Calculated properties

compound & space group & functional & result \\
\hline
Sn2Ge3 & R-3m & GFN1-xTB (tight binding) & conventional cell volume (hexagonal axes) 836.0 Å³; number of atoms in the cell 30; volume per atom 27.87 Å³ \\
CaPdAl & P-62m & DFT-r2SCAN & unit cell volume (Z = 3) 181.1 Å³ \\
Sb2SSeTe & C2/m & rev-vdW-DF2 & conventional cell volume (Z = 4) 563.2 Å³ \\
BaScO3 & Pm-3m & SCAN & volume of the unit cell (Z = 1) 72.80 Å³; volume per atom 14.56 Å³ \\
Mg₂LaNi & Cmcm, No. 63 & DFT-r2SCAN & volume of the conventional unit cell (16 atoms) 355.5 Å³; volume per atom 22.22 Å³ \\
CsKTeS2 & Cmc21 & r2SCAN+rVV10 & volume of the unit cell 646.4 Å³; number of atoms in the cell 20 \\
PtCo₃Si₄ & R3, No. 146 & PET-OMAD-S (machine-learned potential) & unit-cell volume (hexagonal axes) 274.5 Å³; number of formula units Z 3 \\
PuSi3 & P4/mmm & SevenNet-0 (machine-learned potential) & unit cell volume (4 atoms) 64.22 Å³ \\
Ti₃Fe₂Pd & P4/mmm, No. 123 & r2SCAN+rVV10 & unit cell volume 81.16 Å³; number of atoms in the cell 6; volume per atom 13.53 Å³ \\
cubic TlI & - & PBE0 & cell volume (2 atoms) 77.14 Å³ \\
Sr₃ZrTi₂O₉ & Cmmm, No. 65 & MACE-MPA-0 (machine-learned potential) & unit-cell volume (Z = 2) 393.0 Å³ \\
beta-Ge₃N₄ & P6₃/m, No. 176 & DFT-r2SCAN & volume of the conventional unit cell (Z = 2) 173.1 Å³ \\